Calculated properties

C-type Er$_{2}$Si$_{2}$O$_{7}$, neutral Si monovacancy, Si-rich
functional: r2SCAN
E$_{form}$: 14.08 eV

K4U3Se9 (P321)
functional: r2SCAN+rVV10
maximum local moment m$_{max}$: 1.96 μ_B
magnetic polarization J: 0.00 T
ferromagnetic stabilization energy relative to the lowest competing magnetic order: -6 meV per magnetic atom

Hf2ZrTi3N6 (C2/m), +1.6% uniaxial strain along [100], other dimensions held
functional: PBEsol
remark: without LO-TO splitting
highest phonon wavenumber at q = 0 (without LO–TO splitting): 552 cm⁻¹

rhombohedral Ag3MnSc3S8 (R-3m), (01-12) face, terminated by S (out of AgMnScS4) over S, from the bulk band edges
functional: HSE06
surface electron affinity: 5.43 eV

NbRb$_{2}$O$_{3}$F (I4mm), (100) facet, 8.0 Å film
functional: LDA
surface electron affinity: 1.23 eV

PdGaCrO6 (P42nm)
functional: r2SCAN
hole effective mass in the ab plane: 0.91 m0

La7Zn (Fm-3m)
functional: HSE06
theoretical VBM–CBM gap: 0.00 eV

Zn$_{6}$Cu$_{2}$Ag$_{2}$LuLa (Imm2), +1.6% biaxial strain in the (010) plane
functional: SOGGA11
near-Fermi-level density of states (DOS, window half-width ≈ 0.4 eV): 0.494 states/eV per atom

RhSbAs (P21/c), self-trapped electron
functional: r2SCAN
remark: no self-trapped carrier was found
energy gain upon self-trapping: 0.00 eV

Bi$_{2}$MnInO$_{6}$ (bismuth manganese indium oxide) (P1)
functional: r2SCAN+U shifted to the HSE06 gap
theoretical onset–gap separation (E$_{onset}$ − E$_{gap}$): 0.18 eV
photon energy at which the direct absorption coefficient reaches 10 μm⁻¹: 4.14 eV
direct contribution to the absorption coefficient at 589 nm: 0.00 per μm
photovoltaic efficiency limit of a 0.5 μm film from direct optical transitions: 8.1 %

bixbyite In$_{2}$O$_{3}$, pair made of O-site C and In-site Zr
functional: r2SCAN
remark: the host may rearrange around C_O–Zr_In(+5); C_O–Zr_In(+5) may not be converged; C_O–Zr_In(+2) has rearranged away from the named sites
transition level (+2/+5) above E$_{v}$: 1.13 eV

Sc$_{2}$Si$_{2}$O$_{7}$ (P$\bar{1}$)
functional: r2SCAN
remark: with a line 87% as strong at 192 cm⁻¹
wavenumber of the most intense Raman band in the 120–400 cm⁻¹ region: 390 cm⁻¹

monoclinic NaSbS$_{2}$
functional: r2SCAN
dE_g/dP: -188 meV/GPa
theoretical V(dE_g/dV): 4.71 eV
theoretical volume deformation potential of the minimum direct band gap: 3.83 eV
bulk modulus B: 25.1 GPa

Li$_{2}$Pt$_{3}$Ge (lithium platinum germanide) (P4$_{3}$32)
functional: r2SCAN
heat of formation: -0.61 eV per atom

YFe$_{2}$B$_{2}$ (yttrium iron boride) (I4/mmm), (103) facet, Fe-terminated, with B beneath
functional: r2SCAN
workfunction: 3.25 eV

Sr$_{3}$LaNb$_{3}$O$_{12}$ (strontium lanthanum niobium oxide) (R3)
functional: r2SCAN
lanthanum electric field gradient (V$_{zz}$): 1.89 ×10²¹ V/m²
electric field gradient asymmetry η at the lanthanum nucleus: 0.00
magnitude of the La quadrupole coupling constant: 9.40 MHz
highest zero-field quadrupole resonance frequency of the La nuclei: 2.01 MHz

szomolnokite (FeSO$_{4}$·H$_{2}$O), at 300 K
functional: r2SCAN+U
frequency at which the normalised accumulated lattice thermal conductivity reaches 50%: 58 cm⁻¹
frequency at which the normalised accumulated lattice thermal conductivity reaches 90%: 187 cm⁻¹

rhombohedral SbI$_{3}$, self-localized electron
functional: r2SCAN+rVV10
energy gain upon self-trapping: 0.41 eV
level position below the CBM: 1.09 eV
distortion energy E$_{dist}$: 0.68 eV
hopping barrier: 0.07 eV

6H-MgRbH$_{3}$
functional: r2SCAN
d$_{NN}$(Mg–H): 2.00 Å
d$_{NN}$(Rb–H): 2.94 Å

Cs4K3NaF8 (R-3m)
functional: r2SCAN
electron density-of-states effective mass: 0.60 m0
effective density of states in the conduction band at 300 K: 1.2e+19 cm^-3
CB1–CB2 separation: 0.01 eV
hole effective mass m$_{p}$*: 11 m0
valence-band density-of-states effective mass: 13 m0
effective density of states in the valence band at 300 K: 1.2e+21 cm^-3

K$_{5}$CuSb$_{2}$ (potassium copper antimonide) (R$\bar{3}$m)
functional: r2SCAN+rVV10 shifted to the HSE06 gap
ordinary refractive index at 589 nm: 2.82
real part of the refractive index for E ∥ c at 589 nm: 4.05

NbTa$_{2}$Te$_{4}$Se$_{2}$ (P3m1)
functional: r2SCAN+rVV10
density of states at the Fermi level: 0.45 per eV per atom

BaMgPd2 (Pmmn)
functional: r2SCAN
Ba 5d partial density of states at the Fermi level per eV per Ba atom: 0.53
Pd 4d partial density of states at the Fermi level per eV per Pd atom: 0.12

Zn$_{4}$GeO$_{6}$ (I$\bar{4}$2d)
functional: r2SCAN
electronic contribution to the dielectric constant from r2SCAN: 3.67

K$_{3}$Na$_{2}$TlCl$_{6}$ (potassium sodium thallium chloride) (C2/m)
functional: r2SCAN+rVV10
sodium electric field gradient (V$_{zz}$): 0.22 ×10²¹ V/m²
electric field gradient asymmetry η at the sodium nucleus: 0.71
magnitude of the Na quadrupole coupling constant: 0.544 MHz
highest zero-field quadrupole resonance frequency of the Na nuclei: 0.294 MHz
thallium electric field gradient (V$_{zz}$): -4.77 ×10²¹ V/m²
electric field gradient asymmetry η at the thallium nucleus: 0.56

SbAs$_{2}$ (C2/m)
functional: r2SCAN+rVV10
unscreened plasma frequency: 3.31 eV
rms Fermi velocity ⟨v_F²⟩^(1/2): 9.31 ×10⁵ m/s
ρ·λ: 44.0 ×10⁻¹⁶ Ω m²
plasma frequency along the direction where it is lowest: 0.74 eV
ħω_p (max): 5.59 eV
ρ × λ (best axis): 15.7 ×10⁻¹⁶ Ω m²

KFeTi$_{2}$O$_{6}$ (potassium iron titanium oxide) (C2/c)
functional: r2SCAN+U
E(VB) − E(VB−1) in the spin channel of the valence-band maximum: 0.00 eV

InMnI$_{3}$ (indium manganese iodide) (C2/m)
functional: optB88-vdW
remark: doubtful: it includes the strain energy of another functional's geometry
heat of formation: -0.83 eV per atom

BaPd4As2 (Cmmm)
functional: r2SCAN
electron occupation of the 4p subshell per arsenic atom: 3.8
DOS-weighted average of E − E$_{F}$ over occupied As 4p states: -3.67 eV

Ag$_{2}$GeS$_{3}$ (Cmc2$_{1}$), Ge-site Sb
functional: r2SCAN with HSE06 band edges
number of unpaired electrons in the +1 charge state: 0.00
number of unpaired electrons in the 0 charge state: 1
number of unpaired electrons in the -1 charge state: 0.00

Rb$_{2}$Pm$_{2}$HfSe$_{6}$ (rubidium promethium hafnium selenide) (C2/m)
functional: r2SCAN+rVV10 shifted to the HSE06 gap
long-wavelength limit of the optical refractive index n$_{∞}$: 2.35
clamped-ion dielectric permittivity ε(∞): 5.53
n(589 nm): 2.56
optical birefringence (λ → ∞): 0.204
birefringence at 589 nm: 0.313
photon energy at which the direct absorption coefficient reaches 1 μm⁻¹: 3.07 eV

C$_{8}$H$_{8}$DyNO$_{9}$ (P$\bar{1}$)
functional: r2SCAN+rVV10
shear modulus: 11.4 GPa
elastic modulus: 30.8 GPa
Poisson's ratio ν: 0.35
ρ$_{calc}$: 2.61 g/cc
bulk modulus B: 30.7 GPa
universal anisotropy factor A$_{U}$: 7.6